| compound | space group | theory | remark | result |
|---|---|---|---|---|
| orthorhombic CuHfRbS3 | Cmcm, no. 63 | DFT (r2SCAN) | - | net magnetic moment per f.u. 0.00 μB |
| tetragonal Cs2MgSe4Si | I-42m, no. 121 | r²SCAN+rVV10 | - | net moment 0.00 μB/formula unit |
| brownmillerite Co2O5Sr2 | Ima2, no. 46 | DFT (PBEsol) | - | magnetic moment 0.42 μB/formula unit |
| orthorhombic BiCa2MnO6 | Cmc2_1, no. 36 | hybrid DFT (HSE06) | the magnetic order is undecided | net moment per formula unit 2.0 μB |
| NiZnAs | P4/nmm | DFT (r2SCAN) | - | net moment per formula unit 0.00 μB |
| rhombohedral Li7Si2 | R-3m, no. 166 | DFT (r2SCAN) | - | net moment 0.00 μB/formula unit |
| monoclinic CdNb2O9Pb3 | Cm, no. 8 | DFT (r2SCAN) | - | total spin moment per formula unit 0.00 μB |
| CsCoSiO4 | Pna21 | r²SCAN+U | - | net moment 0.00 μB/formula unit |
| tetragonal Ca2FeNiO6 | P4/mmm, no. 123 | DFT (PBEsol) | another spin order may be lower | magnetic moment per formula unit 3.62 μB |
| La2SnCl2 | R-3m | r²SCAN+rVV10 | - | magnetic moment 0.00 μB per formula unit |
| trigonal MnO6TeTl | P312, no. 149 | DFT (r2SCAN) | - | magnetic moment per formula unit 2.27 μB |
| hexagonal AlHfMo3O8 | P6_3mc, no. 186 | r²SCAN+U | - | magnetic moment per formula unit 0.00 μB |
| CoAl6 | R-3m | PBEsol+SOC | - | net moment 0.46 μB/formula unit |
| Fe5Ni6Ge | C2/m | hybrid DFT (HSE06) | another spin order may be lower | total spin moment 19.90 μB per formula unit |
| tetragonal FeIn5Y | P4/mmm, no. 123 | WC | not the ground state | magnetic moment 1.33 μB per formula unit |
| triclinic CoF6Mn | P-1, no. 2 | r²SCAN+U | - | net moment 0.00 μB/formula unit |
| tetragonal CCr2GeLaSi | P4mm, no. 99 | vdW-DF2 | another spin order may be lower | net moment per formula unit 1.24 μB |
| hexagonal As2MoV | P6_3/mmc, no. 194 | DFT (r2SCAN) | - | total magnetic moment per formula unit 0.00 μB |
| cubic rubidium nickel trifluoride | Pm-3m, no. 221 | hybrid DFT (HSE06) | - | total magnetic moment 0.00 μB per formula unit |
| monoclinic CoNiPd2 | P2/m, no. 10 | DFT (PBE) | - | total spin moment 3.24 μB per formula unit |
| rhombohedral trilithium hexafluoroferrate | R3, no. 146 | r²SCANh | - | total spin moment per formula unit 0.00 μB |
| cubic IrMg2Zr | F-43m, no. 216 | DFT (r2SCAN) | - | magnetic moment 0.31 μB/formula unit |
| monoclinic C12H10CuN4O4 | P2_1/c, no. 14 | r²SCAN+rVV10 | - | total spin moment per formula unit 1.00 μB |
| monoclinic Cl6Cs2LiMn | C2/m, no. 12 | r²SCAN+U+rVV10 | the magnetic order is undecided | total magnetic moment 4.0 μB per formula unit |